Q: What does r2SCAN+rVV10 shifted to the HSE06 gap give for CsSb4O6Cl in P6/mmm?
A: The long-wavelength refractive index is 1.92, the clamped-ion dielectric permittivity ε(∞) is 3.68, the n(589 nm) is 1.98, the static electronic birefringence is 0.127, the double refraction for 589 nm light is 0.149 and the V-number is 21.

Q: What does r2SCAN+rVV10 shifted to the HSE06 gap give for the barium strontium magnesium selenide BaSrMgSe3 in Pnma, orthorhombic?
A: The long-wavelength refractive index is 2.25, the clamped-ion dielectric permittivity ε(∞) is 5.05, the n(589 nm) is 2.36, the static electronic birefringence is 0.008, the double refraction for 589 nm light is 0.005 and the V-number is 15.

Task: estimate the r2SCAN+U+rVV10 shifted to the HSE06 gap result for the thallium mercury manganese chloride Tl2HgMnCl6 in C2/m, monoclinic.
Answer: long-wavelength refractive index 2.05, clamped-ion dielectric permittivity ε(∞) 4.21, n(589 nm) 2.14, static electronic birefringence 0.041, double refraction for 589 nm light 0.047 and E_onset (direct absorption, α = 1/μm) 3.17 eV

Q: What does r2SCAN+rVV10 shifted to the HSE06 gap give for C11H13FN2O5 in P-1, triclinic?
A: The long-wavelength refractive index is 1.67, the clamped-ion dielectric permittivity ε(∞) is 2.78, the n(589 nm) is 1.70, the static electronic birefringence is 0.266, the double refraction for 589 nm light is 0.302 and the V-number is 33.

Task: estimate the r2SCAN shifted to the HSE06 gap result for the manganese scandium selenide MnScSe3 in C2/m, monoclinic.
Answer: long-wavelength refractive index 3.50, clamped-ion dielectric permittivity ε(∞) 12.2, n(589 nm) 2.96, static electronic birefringence 0.775, double refraction for 589 nm light 0.320 and E_onset (direct absorption, α = 1/μm) 0.94 eV

Task: estimate the r2SCAN+U+rVV10 shifted to the HSE06 gap result for the titanium chloride TiCl2 in Pc, monoclinic.
Answer: long-wavelength refractive index 2.16, clamped-ion dielectric permittivity ε(∞) 4.65, n(589 nm) 2.38, static electronic birefringence 0.372, double refraction for 589 nm light 0.752 and E_onset (direct absorption, α = 1/μm) 1.91 eV

Task: estimate the r2SCAN+U shifted to the HSE06 gap result for double perovskite FeLaNaO6W.
Answer: long-wavelength refractive index 2.20, clamped-ion dielectric permittivity ε(∞) 4.83, n(589 nm) 2.33, static electronic birefringence 0.108, double refraction for 589 nm light 0.194 and E_onset (direct absorption, α = 1/μm) 2.48 eV

Task: estimate the r2SCAN+rVV10 shifted to the HSE06 gap result for C3H5F5O2S in P2_1/c, monoclinic.
Answer: long-wavelength refractive index 1.52, clamped-ion dielectric permittivity ε(∞) 2.32, n(589 nm) 1.53, static electronic birefringence 0.075, double refraction for 589 nm light 0.077 and V-number 79